First-principles data

compound	space group	functional	remark	result
CaPd3O4	Pm-3n	r2SCAN with spin–orbit coupling	The undoped crystal's own electrons and holes change the coefficient by 10 μV/K or more up to 10²⁰ per cm³ at 300 K, up to 10²¹ at 600 K and up to 10²¹ at 900 K, and the second set's often at heavier doping and lower temperature too. Those values, of which some even have their sign reversed, hang on the overlap, and on giving electrons and holes the same relaxation time. r2SCAN can close a real gap	σ/τ (undoped, 300 K) 14 ×10¹⁸ per Ω m s; σ/τ (undoped, 600 K) 25 ×10¹⁸ per Ω m s; σ/τ (undoped, 900 K) 35 ×10¹⁸ per Ω m s
rock-salt CaTe	Fm-3m	HSE06 with spin–orbit coupling	-	σ/τ (undoped, 900 K) 3.5e-05 ×10¹⁸ per Ω m s
Ag2CdSiTe2Se2	C2	r2SCAN with spin–orbit coupling	The undoped crystal's own electrons and holes change the coefficient by 10 μV/K or more up to 10¹⁹ per cm³ at 900 K, and the second set's often at heavier doping and lower temperature too. Those values hang on the gap, and on giving electrons and holes the same relaxation time. r2SCAN usually makes a gap too narrow. HSE06 gives these bands a gap of 1.18 eV	σ/τ (undoped, 600 K) 0.0031 ×10¹⁸ per Ω m s; σ/τ (undoped, 900 K) 0.068 ×10¹⁸ per Ω m s
Cu3TaTeSe2S	Cm	r2SCAN with spin–orbit coupling	-	σ/τ (undoped, 900 K) 0.00063 ×10¹⁸ per Ω m s
SrZn2Sb2	P-3m1	r2SCAN with spin–orbit coupling	The undoped crystal's own electrons and holes change the coefficient by 10 μV/K or more up to 10²⁰ per cm³ at 300 K, up to 10²⁰ at 600 K and up to 10²⁰ at 900 K, and the second set's often at heavier doping and lower temperature too. Those values, of which some even have their sign reversed, hang on the overlap, and on giving electrons and holes the same relaxation time. r2SCAN can close a real gap. HSE06 gives these bands a gap of 0.13 eV	σ/τ (undoped, 300 K) 7.0 ×10¹⁸ per Ω m s; σ/τ (undoped, 600 K) 9.7 ×10¹⁸ per Ω m s; σ/τ (undoped, 900 K) 13 ×10¹⁸ per Ω m s
Cu3AuS2	P1	r2SCAN with spin–orbit coupling	The undoped crystal's own electrons and holes change the coefficient by 10 μV/K or more up to 10¹⁸ per cm³ at 600 K and up to 10¹⁹ at 900 K, and the second set's often at heavier doping and lower temperature too. Those values, of which some even have their sign reversed, hang on the gap, and on giving electrons and holes the same relaxation time. r2SCAN usually makes a gap too narrow. HSE06 gives these bands a gap of 1.12 eV	smallest eigenvalue of the σ/τ tensor at zero doping and 300 K 4.2e-05 ×10¹⁸ per Ω m s; smallest eigenvalue of the σ/τ tensor at zero doping and 600 K 0.017 ×10¹⁸ per Ω m s; smallest eigenvalue of the σ/τ tensor at zero doping and 900 K 0.18 ×10¹⁸ per Ω m s
Zr3Pt4Sb4	I-42m	r2SCAN with spin–orbit coupling	The undoped crystal's own electrons and holes change the coefficient by 10 μV/K or more up to 10¹⁸ per cm³ at 900 K, and the second set's often at heavier doping and lower temperature too. Those values hang on the gap, and on giving electrons and holes the same relaxation time. HSE06 gives these bands a gap of 1.31 eV	σ/τ (undoped, 600 K) 0.00014 ×10¹⁸ per Ω m s; σ/τ (undoped, 900 K) 0.010 ×10¹⁸ per Ω m s
Sr3Al2Ge4	C2/m	r2SCAN with spin–orbit coupling	The undoped crystal's own electrons and holes change the coefficient by 10 μV/K or more up to 10¹⁹ per cm³ at 300 K, up to 10²⁰ at 600 K and up to 10²⁰ at 900 K, and the second set's often at heavier doping and lower temperature too. Those values, of which some even have their sign reversed, hang on the overlap, and on giving electrons and holes the same relaxation time. r2SCAN can close a real gap. HSE06 gives these bands no gap	relaxation-time-normalized electrical conductivity of the undoped crystal along its most conductive axis at 300 K 6.5 ×10¹⁸ per Ω m s; relaxation-time-normalized electrical conductivity of the undoped crystal along its most conductive axis at 600 K 9.7 ×10¹⁸ per Ω m s; relaxation-time-normalized electrical conductivity of the undoped crystal along its most conductive axis at 900 K 14 ×10¹⁸ per Ω m s; second-largest eigenvalue of the σ/τ tensor at zero doping and 300 K 4.6 ×10¹⁸ per Ω m s; second-largest eigenvalue of the σ/τ tensor at zero doping and 600 K 7.1 ×10¹⁸ per Ω m s; second-largest eigenvalue of the σ/τ tensor at zero doping and 900 K 11 ×10¹⁸ per Ω m s
YCuZnAs2	P3m1	HSE06 with spin–orbit coupling	-	σ/τ (undoped, 300 K) 0.0012 ×10¹⁸ per Ω m s; σ/τ (undoped, 600 K) 0.14 ×10¹⁸ per Ω m s; σ/τ (undoped, 900 K) 0.93 ×10¹⁸ per Ω m s
Mg2ScNbN4	P2/m	r2SCAN with spin–orbit coupling	The undoped crystal's own electrons and holes change the coefficient by 10 μV/K or more up to 10¹⁸ per cm³ at 600 K and up to 10¹⁹ at 900 K, and the second set's often at heavier doping and lower temperature too. Those values, of which some even have their sign reversed, hang on the gap, and on giving electrons and holes the same relaxation time. r2SCAN usually makes a gap too narrow. HSE06 gives these bands a gap of 1.08 eV	smallest eigenvalue of the σ/τ tensor at zero doping and 300 K 2.4e-05 ×10¹⁸ per Ω m s; smallest eigenvalue of the σ/τ tensor at zero doping and 600 K 0.015 ×10¹⁸ per Ω m s; smallest eigenvalue of the σ/τ tensor at zero doping and 900 K 0.16 ×10¹⁸ per Ω m s
Sr2NbO3N	Cmcm	HSE06 with spin–orbit coupling	-	σa/τ (undoped, 900 K) 2.8e-07 ×10¹⁸ per Ω m s; intrinsic b-axis conductivity per unit relaxation time (σb/τ) at T = 900 K 0.0010 ×10¹⁸ per Ω m s; ratio of c-axis electrical conductivity to relaxation time at 900 K without doping 0.0021 ×10¹⁸ per Ω m s
Zr3AlC2 MAX phase	P6_3/mmc	r2SCAN with spin–orbit coupling	The undoped crystal's own electrons and holes change the coefficient by 10 μV/K or more up to 10²¹ per cm³ at 300 K, up to 10²¹ at 600 K and up to 10²¹ at 900 K, and the second set's often at heavier doping and lower temperature too. Those values hang on the overlap, and on giving electrons and holes the same relaxation time. r2SCAN can close a real gap. HSE06 gives these bands no gap	σa/τ (undoped, 300 K) 330 ×10¹⁸ per Ω m s; σa/τ (undoped, 600 K) 330 ×10¹⁸ per Ω m s; σa/τ (undoped, 900 K) 330 ×10¹⁸ per Ω m s
AlSiSe	R-3m	r2SCAN with spin–orbit coupling	-	σa/τ (undoped, 900 K) 0.0013 ×10¹⁸ per Ω m s; ratio of c-axis electrical conductivity to relaxation time at 900 K without doping 0.0028 ×10¹⁸ per Ω m s
Ag2MgSnSe4	I-4	HSE06 with spin–orbit coupling	-	σa/τ (undoped, 900 K) 0.0018 ×10¹⁸ per Ω m s; ratio of c-axis electrical conductivity to relaxation time at 900 K without doping 0.0019 ×10¹⁸ per Ω m s
CuGeAsS	R3m	r2SCAN with spin–orbit coupling	The undoped crystal's own electrons and holes change the coefficient by 10 μV/K or more up to 10²⁰ per cm³ at 300 K, up to 10²⁰ at 600 K and up to 10²¹ at 900 K, and the second set's often at heavier doping and lower temperature too. Those values, of which some even have their sign reversed, hang on the overlap, and on giving electrons and holes the same relaxation time. r2SCAN can close a real gap. HSE06 gives these bands a gap of 0.40 eV	σ/τ (undoped, 300 K) 4.7 ×10¹⁸ per Ω m s; σ/τ (undoped, 600 K) 10 ×10¹⁸ per Ω m s; σ/τ (undoped, 900 K) 18 ×10¹⁸ per Ω m s
ScIr3Si7	R-3c	HSE06 with spin–orbit coupling	-	σ/τ (undoped, 300 K) 3.1 ×10¹⁸ per Ω m s; σ/τ (undoped, 600 K) 5.3 ×10¹⁸ per Ω m s; σ/τ (undoped, 900 K) 7.9 ×10¹⁸ per Ω m s
Sr3GaN3	P63/m	HSE06 with spin–orbit coupling	-	σ/τ (undoped, 900 K) 0.0019 ×10¹⁸ per Ω m s
Ag2HgSiS4	I-42m	HSE06 with spin–orbit coupling	-	σ/τ (undoped, 900 K) 0.00060 ×10¹⁸ per Ω m s
rhombohedral bismuth telluride	R-3m	HSE06 with spin–orbit coupling	-	σa/τ (undoped, 300 K) 0.57 ×10¹⁸ per Ω m s; σa/τ (undoped, 600 K) 3.8 ×10¹⁸ per Ω m s; σa/τ (undoped, 900 K) 8.6 ×10¹⁸ per Ω m s; ratio of c-axis electrical conductivity to relaxation time at 300 K without doping 0.14 ×10¹⁸ per Ω m s; ratio of c-axis electrical conductivity to relaxation time at 600 K without doping 0.83 ×10¹⁸ per Ω m s; ratio of c-axis electrical conductivity to relaxation time at 900 K without doping 2.0 ×10¹⁸ per Ω m s
BeZnSn2As4	I-42m	HSE06 with spin–orbit coupling	-	σ/τ (undoped, 600 K) 0.0023 ×10¹⁸ per Ω m s; σ/τ (undoped, 900 K) 0.054 ×10¹⁸ per Ω m s
CoAs2	P21/c	HSE06 with spin–orbit coupling	-	σ/τ (undoped, 300 K) 0.010 ×10¹⁸ per Ω m s; σ/τ (undoped, 600 K) 0.55 ×10¹⁸ per Ω m s; σ/τ (undoped, 900 K) 2.9 ×10¹⁸ per Ω m s
Ca2SnTe3	Immm	HSE06 with spin–orbit coupling	-	σ/τ (undoped, 900 K) 0.0035 ×10¹⁸ per Ω m s
bismuth sulfide (Bi2S3)	R-3c	HSE06 with spin–orbit coupling	-	σa/τ (undoped, 600 K) 0.0032 ×10¹⁸ per Ω m s; σa/τ (undoped, 900 K) 0.083 ×10¹⁸ per Ω m s; ratio of c-axis electrical conductivity to relaxation time at 600 K without doping 0.0016 ×10¹⁸ per Ω m s; ratio of c-axis electrical conductivity to relaxation time at 900 K without doping 0.042 ×10¹⁸ per Ω m s
Nd4O4Se3	Amm2	r2SCAN with spin–orbit coupling	-	σ/τ (undoped, 900 K) 0.00047 ×10¹⁸ per Ω m s
CdAl4P4Se	R3m	r2SCAN with spin–orbit coupling	-	σ/τ (undoped, 900 K) 0.00012 ×10¹⁸ per Ω m s
La2AuP2O	C2/m	r2SCAN with spin–orbit coupling	The undoped crystal's own electrons and holes change the coefficient by 10 μV/K or more up to 10¹⁹ per cm³ at 300 K, up to 10²⁰ at 600 K and up to 10²⁰ at 900 K, and the second set's often at heavier doping and lower temperature too. Those values, of which some even have their sign reversed, hang on the gap, and on giving electrons and holes the same relaxation time. r2SCAN usually makes a gap too narrow. HSE06 gives these bands a gap of 0.18 eV	σ/τ (undoped, 300 K) 2.0 ×10¹⁸ per Ω m s; σ/τ (undoped, 600 K) 5.9 ×10¹⁸ per Ω m s; σ/τ (undoped, 900 K) 10 ×10¹⁸ per Ω m s
SrSbSe2F	P4/nmm	r2SCAN with spin–orbit coupling	The undoped crystal's own electrons and holes change the coefficient by 10 μV/K or more up to 10¹⁹ per cm³ at 300 K, up to 10¹⁹ at 600 K and up to 10²⁰ at 900 K, and the second set's often at heavier doping and lower temperature too. Those values, of which some even have their sign reversed, hang on the gap, and on giving electrons and holes the same relaxation time. r2SCAN usually makes a gap too narrow. HSE06 gives these bands a gap of 0.06 eV	σ/τ (undoped, 300 K) 3.4 ×10¹⁸ per Ω m s; σ/τ (undoped, 600 K) 8.1 ×10¹⁸ per Ω m s; σ/τ (undoped, 900 K) 14 ×10¹⁸ per Ω m s
ScTaIr2Sb2	Pmn2_1	r2SCAN with spin–orbit coupling	The undoped crystal's own electrons and holes change the coefficient by 10 μV/K or more up to 10¹⁹ per cm³ at 900 K, and the second set's often at heavier doping and lower temperature too. Those values hang on the gap, and on giving electrons and holes the same relaxation time. HSE06 gives these bands a gap of 1.12 eV	σa/τ (undoped, 600 K) 0.0058 ×10¹⁸ per Ω m s; σa/τ (undoped, 900 K) 0.11 ×10¹⁸ per Ω m s; intrinsic b-axis conductivity per unit relaxation time (σb/τ) at T = 600 K 0.0013 ×10¹⁸ per Ω m s; intrinsic b-axis conductivity per unit relaxation time (σb/τ) at T = 900 K 0.024 ×10¹⁸ per Ω m s; ratio of c-axis electrical conductivity to relaxation time at 600 K without doping 0.0045 ×10¹⁸ per Ω m s; ratio of c-axis electrical conductivity to relaxation time at 900 K without doping 0.086 ×10¹⁸ per Ω m s
Na2AuSb	Cmcm	HSE06 with spin–orbit coupling	-	σ/τ (undoped, 300 K) 4.7e-05 ×10¹⁸ per Ω m s; σ/τ (undoped, 600 K) 0.033 ×10¹⁸ per Ω m s; σ/τ (undoped, 900 K) 0.40 ×10¹⁸ per Ω m s
Sb2Se3	P21/m	HSE06 with spin–orbit coupling	-	relaxation-time-normalized electrical conductivity of the undoped crystal along its most conductive axis at 600 K 0.084 ×10¹⁸ per Ω m s; relaxation-time-normalized electrical conductivity of the undoped crystal along its most conductive axis at 900 K 0.57 ×10¹⁸ per Ω m s; second-largest eigenvalue of the σ/τ tensor at zero doping and 600 K 0.060 ×10¹⁸ per Ω m s; second-largest eigenvalue of the σ/τ tensor at zero doping and 900 K 0.39 ×10¹⁸ per Ω m s
PrAuGe	P6_3mc	r2SCAN with spin–orbit coupling	The undoped crystal's own electrons and holes change the coefficient by 10 μV/K or more up to 10²¹ per cm³ at 300 K, up to 10²¹ at 600 K and up to 10²¹ at 900 K, and the second set's often at heavier doping and lower temperature too. Those values, of which some even have their sign reversed, hang on the overlap, and on giving electrons and holes the same relaxation time. r2SCAN can close a real gap. In the DFT code and without spin-orbit coupling, HSE06 gives these bands no gap	σ/τ (undoped, 300 K) 95 ×10¹⁸ per Ω m s; σ/τ (undoped, 600 K) 95 ×10¹⁸ per Ω m s; σ/τ (undoped, 900 K) 98 ×10¹⁸ per Ω m s
BiMgO3	Pnma	r2SCAN with spin–orbit coupling	The undoped crystal's own electrons and holes change the coefficient by 10 μV/K or more up to 10²¹ per cm³ at 300 K, up to 10²¹ at 600 K and up to 10²¹ at 900 K, and the second set's often at heavier doping and lower temperature too. Those values hang on the overlap, and on giving electrons and holes the same relaxation time. r2SCAN can close a real gap. HSE06 gives these bands no gap	ratio of c-axis electrical conductivity to relaxation time at 300 K without doping 10 ×10¹⁸ per Ω m s; ratio of c-axis electrical conductivity to relaxation time at 600 K without doping 18 ×10¹⁸ per Ω m s; ratio of c-axis electrical conductivity to relaxation time at 900 K without doping 23 ×10¹⁸ per Ω m s